Calculated properties

With r2SCAN+rVV10, we obtain for tetragonal NaOH·2H2O [P4mm] a total magnetic moment per formula unit of 0.00 μB. Calculations on HgSb2S4 [C2/m] with r2SCAN meta-GGA yield a total magnetic moment per formula unit of 0.00 μB.